- ScIBr (P21/m): SCAN+rVV10 cell volume (Z = 2) 180.5 Å³, volume per atom 30.09 Å³
- TiNbO4 (Cmmm): DFT-PBEsol volume of the conventional unit cell 132.1 Å³, number of atoms in the cell 12
- Y2O2Te (I4/mmm): DFT-r2SCAN unit cell volume 191.9 Å³, number of formula units Z 2, volume per atom 19.19 Å³
- In5GaAsPSb4 (Cm): DFT-PBEsol cell volume 740.3 Å³, number of atoms in the cell 24
- ZrGaSe (P4/nmm): SevenNet-0 (machine-learned potential) unit cell volume (Z = 2) 119.4 Å³, volume per atom 19.90 Å³
- GaMo4Se8 (Imm2): DFT-PBE conventional cell volume (26 atoms) 544.7 Å³
- Ga2Al3N3P2 (R3m): SevenNet-0 (machine-learned potential) unit-cell volume (hexagonal axes, Z = 3) 428.1 Å³, volume per atom 14.27 Å³
- Ag2GeTe3 (Imm2): r²SCAN+rVV10 cell volume V 369.4 Å³, number of formula units Z 2
- Hf6Pd7Al16 (Fm-3m): DFT-r2SCAN volume of the unit cell 1866 Å³, number of formula units Z 4
- CrPd5Au6 (Immm): DFT-PBEsol (remark: not the ground state) unit cell volume (Z = 2) 376.2 Å³
- ZrSi3O8 (C2/m): SevenNet-0 (machine-learned potential) volume of the unit cell (Z = 2) 219.9 Å³, volume per atom 9.162 Å³
- RbAgO2 (Cmcm): DFT-PBEsol unit cell volume (Z = 4) 336.5 Å³